DFT results

Crystal & Symmetry & Functional & Magnetic anisotropy constant K (PBEsol, self-consistent) [MJ/m³] & MCA energy per magnetic atom in PBEsol with self-consistent spin-orbit coupling [meV] \\
\hline
Pt$_2$Fe & I4/mmm & PBEsol with spin-orbit coupling, self-consistent & 11.03 & 2.969 \\